Calculated properties

We ran PET-OMat-S (machine-learned potential) on GdMn<sub>2</sub> [F-43m] (remark: not the ground state) and found that its volume of the unit cell (Z = 8) is 395.3 Å³.